DFT results

Q: What does Boltzmann equation in r²SCAN give for RhPS (space group R3, #146) (temperature: 300)?
A: The orientationally averaged κ_lat at 300 K from r2SCAN is 37.9 W/(m·K).